r2SCAN meta-GGA run on Zr2CoCu [Amm2] finished: shortest Co–Cu distance = 2.65 angstrom, shortest Zr–Co distance = 2.71 angstrom, shortest Zr–Cu distance = 2.71 angstrom
r2SCAN meta-GGA run on Y2NiIr [Amm2, no. 38] finished: shortest Ni–Ir distance = 2.52 angstrom, shortest Y–Ni distance = 2.91 angstrom, shortest Y–Ir distance = 2.92 angstrom
r2SCAN+U run on RbAgCeBr5 [C2/c] finished: shortest Ag–Br distance = 2.68 angstrom, shortest Ce–Br distance = 2.91 angstrom, shortest Rb–Br distance = 3.43 angstrom
r2SCAN meta-GGA run on Eu2IrH5 [I4mm, no. 107] finished: shortest Ir–H distance = 1.68 angstrom, shortest Eu–H distance = 2.61 angstrom
r2SCAN+rVV10 run on Cs2SiTe2S [C2/m, no. 12] finished: shortest Si–S distance = 2.21 angstrom, shortest Si–Te distance = 2.45 angstrom, shortest Cs–Te distance = 3.72 angstrom
r2SCAN meta-GGA run on Y6AgAl3 [P21/m, no. 11] finished: shortest Y–Ag distance = 2.95 angstrom, shortest Y–Al distance = 3.01 angstrom
r2SCAN+U run on Ac4Cu3MnO12 [Im-3m, no. 229] finished: shortest Mn–O distance = 1.91 angstrom, shortest Cu–O distance = 1.96 angstrom, shortest Ac–O distance = 2.77 angstrom
r2SCAN+rVV10 run on Tl2SrO2 [R-3m, no. 166] finished: shortest Sr–O distance = 2.52 angstrom, shortest Tl–O distance = 2.58 angstrom
r2SCAN+rVV10 run on NpSbTe4 [C2/m, no. 12] finished: shortest Np–Te distance = 3.02 angstrom, shortest Sb–Te distance = 3.03 angstrom
r2SCAN meta-GGA run on Li2AgPO4 [I-42m, no. 121] finished: shortest P–O distance = 1.55 angstrom, shortest Li–O distance = 2.00 angstrom, shortest Ag–O distance = 2.35 angstrom
r2SCAN meta-GGA run on Li2Ag3OsO6 [C2/m, no. 12] finished: shortest Os–O distance = 1.88 angstrom, shortest Ag–O distance = 2.07 angstrom, shortest Li–O distance = 2.07 angstrom
r2SCAN+U run on KCu2InF8 [I422, no. 97] finished: shortest Cu–F distance = 1.90 angstrom, shortest In–F distance = 2.20 angstrom, shortest K–F distance = 2.59 angstrom
r2SCAN meta-GGA run on Zr4SnS8 [R-3m, no. 166] finished: shortest Zr–S distance = 2.56 angstrom, shortest Sn–S distance = 2.83 angstrom
r2SCAN meta-GGA run on CuPdRhS4 [Imma, no. 74] finished: shortest Cu–S distance = 2.29 angstrom, shortest Rh–S distance = 2.37 angstrom, shortest Pd–S distance = 2.40 angstrom
r2SCAN meta-GGA run on Ba2Ir3PdSb4 [P-4m2, no. 115] finished: shortest Ir–Sb distance = 2.67 angstrom, shortest Pd–Sb distance = 2.71 angstrom, shortest Ba–Ir distance = 3.52 angstrom
r2SCAN meta-GGA run on Ti3Pt2In3 [P-62m, no. 189] finished: shortest Ti–Pt distance = 2.71 angstrom, shortest Pt–In distance = 2.90 angstrom